According to DFT-PBEsol, V3SiGe5 (C2) has a volume of the conventional unit cell (Z = 2) of 251.9 Å³.
At the DFT-PBEsol level, PbGeSi4 (P3m1, trigonal) shows a volume of the unit cell of 278.2 Å³ and a number of atoms in the cell of 12.